First-principles data

TPSSh predicts that Zn8SeTe7 in Pmm2, #25 (sheared by +3.6% between the [100] and [001] axes) has a calculated band gap of 1.69 eV. r2SCAN meta-GGA gives SrMgPt in Pnma, #62 a nearest neighbours (Mg–Pt) of 2.74 Å and a nearest neighbours (Sr–Pt) of 3.18 Å. r2SCAN meta-GGA gives Mn2AuC in R-3m, #166 an electrons per atom (filled shells, Mn 3d) of 5.5, a band centre from the Fermi level (filled shells, Mn 3d) of -3.07 eV, an electrons per atom (filled shells, Au 5d) of 9.7, a band centre from the Fermi level (filled shells, Au 5d) of -4.70 eV, an electrons per atom (filled shells, C 2p) of 3.5 and a band centre from the Fermi level (filled shells, C 2p) of -5.19 eV. r2SCAN meta-GGA gives Hf2ZrCo9 in R-3m, #166 a density of 10.28 g/cm³, an energy above competing phases of 43 meV/atom, a cohesive energy of 5.27 eV/atom and a states at Fermi level of 1.01 per eV per atom. r2SCAN meta-GGA predicts that MgLaScCd in F-43m, #216 (+1% strain applied along the [100] axis) has a volume of 26.8 Å³ per atom. r2SCAN meta-GGA predicts that CeFeSb2 in C2/m has a nearest neighbours (Fe–Fe) of 2.67 Å, a nearest neighbours (Fe–Sb) of 2.71 Å, a nearest neighbours (Sb–Sb) of 3.01 Å and a nearest neighbours (Ce–Sb) of 3.24 Å. r2SCAN meta-GGA predicts that LaSc5Al3 in P63/mcm, #193 has a states at the Fermi level of 0.99 per eV per atom. r2SCAN meta-GGA gives Co4Ni in I4/m, #87 an absorption of a small sphere in water (400 to 700 nm) of 13 μm²/μm³ and an absorption of a small sphere in water (700 to 1350 nm) of 3.6 μm²/μm³. HSE06 with spin-orbit coupling where it matters, averaged at 300 K, over all directions gives SrAg2GeS4 in I222 a mean hole mass in HSE06 of 0.43 mₑ. HSE06 hybrid DFT predicts that ScIrO4 in P21/c, #14 has a calculated least direct gap of 1.34 eV. HSE06 hybrid DFT predicts that the F_O defect in Ta0.2857O0.7143 glass (averaged over sites) (remark: this method missed its lab check; a learned potential made the glass) has a vertical level above valence band (charge 0 to +1) of 3.78 eV and a vertical level below conduction band (charge 0 to +1) of 1.11 eV. r2SCAN meta-GGA gives FeRh2Cu in Fm-3m an elastic constant (C11) of 253 GPa, an elastic constant (C12) of 191 GPa and an elastic constant (C44) of 132 GPa.